Computed values

Crystal	Symmetry	Method	Surface formation energy [J/m^2]
Ho2PoS2(011) surface	Immm	r2SCAN+rVV10	0.53